DFT results

Crystal & Symmetry & Method & Result \\
\hline
SrGaWO5 & C2/c & r²SCAN+U & me* at 6° from c 1.6 m0; mn* at 6° to the bc-plane normal 3.2 m0; me*[010] 4.3 m0 \\
Dy₂Cu(SO₄)₂(TeO₃)₂ & P1̄ & r²SCAN & mn* at 15° to the bc-plane normal 39 m0 \\